Computed values

compound  symmetry  functional  result
Ni3 Sb2 Sn2  #12  r²SCAN  cell volume 253.6 Å³; number of formula units Z 2
Sc2CO  P-6m2  r²SCAN  volume of the conventional unit cell 56.32 Å³; number of atoms in the cell 4; volume per atom 14.08 Å³
Ir1 S4 Y6  #63  r²SCAN  cell volume (44 atoms) 998.4 Å³; volume per atom 22.69 Å³
rock-salt strontium selenide  #225  PW91  volume of the unit cell 249.3 Å³; number of formula units Z 4
moganite (SiO2)  C2/c  non-SCC DFTB (tight binding)  cell volume 451.9 Å³; number of atoms in the cell 36
Al2 Mg1 Pt2 Y1  #164  GGA-PBEsol  unit cell volume 107.0 Å³; number of atoms in the cell 6; volume per atom 17.83 Å³
Fe1 Mo6 Se8  #148  GGA-PBEsol  unit cell volume (hexagonal axes) 855.8 Å³; number of atoms in the cell 45
La2CrRu3P4  P-4m2  r²SCAN  unit cell volume 171.2 Å³; number of formula units Z 1; volume per atom 17.12 Å³
N5 Ti2 Zr3  #12  SevenNet-0 (machine-learned potential)  unit-cell volume 226.7 Å³; number of formula units Z 2
ordered WSe1.5Te0.5  #156  r2SCAN+rVV10  volume of the unit cell 131.5 Å³; number of atoms in the cell 6
face-centered cubic palladium  -  r²SCAN  conventional cell volume 59.96 Å³; number of atoms in the cell 4
Cu6 Pd3 Te5  #139  vdW-DF-cx  unit cell volume 516.6 Å³; number of formula units Z 2; volume per atom 18.45 Å³